[r²SCAN] Pd2TeSe2 (P2_1/m): energy above the convex hull = 119 meV per atom, atomisation energy per atom = 3.34 eV/atom, DOS(EF) = 0.46 per eV per atom, γ_bare = 5.45 mJ/(mol K²), crystallographic density Dx = 7.34 g/cm3, formation energy with SOC = -0.228 eV/atom